NbW (Cmmm), at 10 GPa
functional: PBEsol+DMFT
Sommerfeld coefficient γ: 2.652 mJ/(mol K²)

Hf5MoCo4 (P4/mmm)
functional: PBEsol+DMFT
Sommerfeld coefficient γ: 42.93 mJ/(mol K²)

pyrite-type RhO$_2$, (111) face, 8.3 Å film
functional: PBEsol+DMFT
Sommerfeld coefficient γ: 9.771 mJ/(mol K²)

C11b Cr2Al (I4/mmm), -2% uniaxial strain along [100]
functional: PBEsol+DMFT
Sommerfeld coefficient γ: 9.351 mJ/(mol K²)

SrCoHgGa$_2$ (P4/mmm, #123)
functional: PBEsol+DMFT
Sommerfeld coefficient γ: 7.560 mJ/(mol K²)

Ti$_2$Ag$_3$ (C2/m, #12)
functional: PBEsol+DMFT
Sommerfeld coefficient γ: 33.050 mJ/(mol K²)

Y$_8$Ni (P$\bar{6}$2m, #189)
functional: PBEsol+DMFT
Sommerfeld coefficient γ: 33.165 mJ/(mol K²)

Zr$_8$CrFe$_2$Pt (C222, #21)
functional: PBEsol+DMFT
Sommerfeld coefficient γ: 42.50 mJ/(mol K²)

Ni3S (C2/m), +3.6% shear strain between [010] and [100]
functional: PBEsol+DMFT
Sommerfeld coefficient γ: 15.076 mJ/(mol K²)

FeCo$_4$In$_5$ (P4/mmm, #123)
functional: PBEsol+DMFT
Sommerfeld coefficient γ: 61.11 mJ/(mol K²)

CoGaGe (F-43m)
functional: PBEsol+DMFT
Sommerfeld coefficient γ: 5.538 mJ/(mol K²)

delta′-NbN (P63/mmc)
functional: PBEsol+DMFT
Sommerfeld coefficient γ: 1.052 mJ/(mol K²)
lab value: NbN (phase not stated): Sommerfeld coefficient = 2.6 mJ/(mol K²) (low-temperature specific heat)